Within PBE+SOC, B1 muriate of potash is found to have a cell volume (Z = 4) of 259.8 Å³.
Within PBE, Co2TaSn (I4/mmm) is found to have a unit cell volume of 116.8 Å³ and a number of atoms in the cell of 8.
Within PET-OMat-S (machine-learned potential), Zr3C2As (P63/mmc) is found to have a unit cell volume of 183.6 Å³, a number of atoms in the cell of 12 and a volume per atom of 15.30 Å³.
Sc2InSn3 (I41/amd) was studied in r2SCAN, where its volume of the conventional unit cell equals 557.8 Å³, its number of formula units Z equals 4 and its volume per atom equals 23.24 Å³.
Within r²SCAN+rVV10, SrNi2O5 (C2/c) is found to have a unit cell volume of 757.8 Å³ and a number of formula units Z of 8.
Rb2SnBrCl5 (I4mm) was studied in PBE, where its unit cell volume (Z = 2) equals 587.8 Å³.
Cu2AlInO4 (P2/m) was studied in HSE06, where its volume of the conventional unit cell equals 94.34 Å³, its number of formula units Z equals 1 and its volume per atom equals 11.79 Å³.
C14 MgCo2 (P63/mmc) was studied in PBE, where its conventional cell volume equals 159.1 Å³ and its number of atoms in the cell equals 12.